Task: estimate the r2SCAN + spin-orbit coupling result for free holes in tungstenite (WS2) [#194] (remark: The undoped crystal's own electrons and holes change the coefficient by 10 μV/K or more up to 10¹⁸ per cm³ at 900 K, and the second set's often at heavier doping and lower temperature too. Those values hang on the gap, and on giving electrons and holes the same relaxation time. r2SCAN usually makes a gap too narrow. HSE06 gives these bands a gap of 1.51 eV).
Answer: thermopower at 300 K for a doping level of 1e+18 cm⁻³ 436 uV/K, thermopower at 300 K for a doping level of 1e+19 cm⁻³ 241 uV/K, thermopower at 300 K for a doping level of 1e+20 cm⁻³ 86 uV/K and thermopower at 300 K for a doping level of 1e+21 cm⁻³ 32 uV/K

Task: estimate the r2SCAN + spin-orbit coupling result for electrons in Cs2Li2GeO4 [P-1].
Answer: thermopower at 300 K for a doping level of 1e+18 cm⁻³ -385 uV/K, thermopower at 300 K for a doping level of 1e+19 cm⁻³ -196 uV/K and thermopower at 300 K for a doping level of 1e+20 cm⁻³ -60 uV/K

Q: What does r2SCAN + spin-orbit coupling give for free carriers (electrons) in orthorhombic Na2S·5H2O [#63]?
A: The thermopower at 300 K for a doping level of 1e+18 cm⁻³ is -384 uV/K, the thermopower at 300 K for a doping level of 1e+19 cm⁻³ is -196 uV/K and the thermopower at 300 K for a doping level of 1e+20 cm⁻³ is -60 uV/K.

Q: What does r2SCAN + spin-orbit coupling give for free holes in orthorhombic Bi2O6Se [#68]?
A: The thermopower at 300 K for a doping level of 1e+18 cm⁻³ is 680 uV/K, the thermopower at 300 K for a doping level of 1e+19 cm⁻³ is 482 uV/K, the thermopower at 300 K for a doping level of 1e+20 cm⁻³ is 284 uV/K and the thermopower at 300 K for a doping level of 1e+21 cm⁻³ is 97 uV/K.

Q: What does r2SCAN + spin-orbit coupling give for free holes in tetragonal InS [#139] (remark: The undoped crystal's own electrons and holes change the coefficient by 10 μV/K or more up to 10¹⁹ per cm³ at 600 K and up to 10²⁰ at 900 K, and the second set's often at heavier doping and lower temperature too. Those values, of which some even have their sign reversed, hang on the gap, and on giving electrons and holes the same relaxation time. r2SCAN usually makes a gap too narrow. HSE06 gives these bands a gap of 0.63 eV)?
A: The thermopower at 300 K for a doping level of 1e+18 cm⁻³ is 452 uV/K, the thermopower at 300 K for a doping level of 1e+19 cm⁻³ is 261 uV/K, the thermopower at 300 K for a doping level of 1e+20 cm⁻³ is 101 uV/K and the thermopower at 300 K for a doping level of 1e+21 cm⁻³ is 38 uV/K.

Task: estimate the r2SCAN + spin-orbit coupling result for free holes in cubic SiAs2 (remark: The undoped crystal's own electrons and holes change the coefficient by 10 μV/K or more up to 10²¹ per cm³ at 300 K, up to 10²¹ at 600 K and up to 10²¹ at 900 K, and the second set's often at heavier doping and lower temperature too. Those values hang on the overlap, and on giving electrons and holes the same relaxation time. r2SCAN can close a real gap. HSE06 gives these bands no gap).
Answer: thermopower at 300 K for a doping level of 1e+18 cm⁻³ 6 uV/K, thermopower at 300 K for a doping level of 1e+19 cm⁻³ 6 uV/K, thermopower at 300 K for a doping level of 1e+20 cm⁻³ 5 uV/K and thermopower at 300 K for a doping level of 1e+21 cm⁻³ 3 uV/K

Q: What does r2SCAN + spin-orbit coupling give for free holes in trigonal Al2SrGe2O8 [#147] (remark: The holes are so heavy that they may hop rather than move in bands, which the calculation assumes)?
A: The thermopower at 300 K for a doping level of 1e+18 cm⁻³ is 765 uV/K, the thermopower at 300 K for a doping level of 1e+19 cm⁻³ is 567 uV/K, the thermopower at 300 K for a doping level of 1e+20 cm⁻³ is 368 uV/K and the thermopower at 300 K for a doping level of 1e+21 cm⁻³ is 166 uV/K.

Q: What does r2SCAN + spin-orbit coupling give for free holes in rhombohedral SnMgBi2O6 [#146]?
A: The thermopower at 300 K for a doping level of 1e+18 cm⁻³ is 735 uV/K, the thermopower at 300 K for a doping level of 1e+19 cm⁻³ is 537 uV/K, the thermopower at 300 K for a doping level of 1e+20 cm⁻³ is 340 uV/K and the thermopower at 300 K for a doping level of 1e+21 cm⁻³ is 155 uV/K.

Q: What does HSE06 + spin-orbit coupling give for free carriers (electrons) in monoclinic FePSe [#14]?
A: The thermopower at 300 K for a doping level of 1e+18 cm⁻³ is -600 uV/K, the thermopower at 300 K for a doping level of 1e+19 cm⁻³ is -402 uV/K, the thermopower at 300 K for a doping level of 1e+20 cm⁻³ is -212 uV/K and the thermopower at 300 K for a doping level of 1e+21 cm⁻³ is -75 uV/K.

Q: What does r2SCAN + spin-orbit coupling give for free holes in triclinic YKHP3O10 [#2] (remark: The holes are so heavy that they may hop rather than move in bands, which the calculation assumes)?
A: The thermopower at 300 K for a doping level of 1e+18 cm⁻³ is 687 uV/K, the thermopower at 300 K for a doping level of 1e+19 cm⁻³ is 488 uV/K, the thermopower at 300 K for a doping level of 1e+20 cm⁻³ is 292 uV/K and the thermopower at 300 K for a doping level of 1e+21 cm⁻³ is 102 uV/K.

Task: estimate the r2SCAN + spin-orbit coupling result for electrons in Cu2MgO4 [I41/a] (remark: The undoped crystal's own electrons and holes change the coefficient by 10 μV/K or more up to 10¹⁹ per cm³ at 900 K, and the second set's often at heavier doping and lower temperature too. Those values hang on the gap, and on giving electrons and holes the same relaxation time. r2SCAN usually makes a gap too narrow).
Answer: thermopower at 300 K for a doping level of 1e+18 cm⁻³ -592 uV/K, thermopower at 300 K for a doping level of 1e+19 cm⁻³ -394 uV/K, thermopower at 300 K for a doping level of 1e+20 cm⁻³ -202 uV/K and thermopower at 300 K for a doping level of 1e+21 cm⁻³ -58 uV/K

Q: What does HSE06 + spin-orbit coupling give for free holes in tetragonal GaZn2CuS4 [#121]?
A: The thermopower at 300 K for a doping level of 1e+18 cm⁻³ is 560 uV/K, the thermopower at 300 K for a doping level of 1e+19 cm⁻³ is 367 uV/K, the thermopower at 300 K for a doping level of 1e+20 cm⁻³ is 203 uV/K and the thermopower at 300 K for a doping level of 1e+21 cm⁻³ is 77 uV/K.